{"compound": "zinc-blende AlAs", "space_group": "F-43m", "system": "As vacancy", "method": "HSE06", "metastable (2+/3+) charge transition level above the VBM [eV]": 0.46, "metastable (2+/3+) charge transition level below the CBM [eV]": 1.63, "metastable (+/2+) charge transition level above the VBM [eV]": 0.20, "metastable (+/2+) charge transition level below the CBM [eV]": 1.89, "metastable (0/+) charge transition level above the VBM [eV]": 1.38, "metastable (0/+) charge transition level below the CBM [eV]": 0.72}
{"compound": "wurtzite AlN", "space_group": "P63mc", "system": "Ge on Al's site next to Ti on Al's site", "method": "HSE06", "metastable (0/+) charge transition level above the VBM [eV]": 4.42, "metastable (0/+) charge transition level below the CBM [eV]": 1.18, "metastable (−/0) charge transition level above the VBM [eV]": 4.41, "metastable (−/0) charge transition level below the CBM [eV]": 1.19}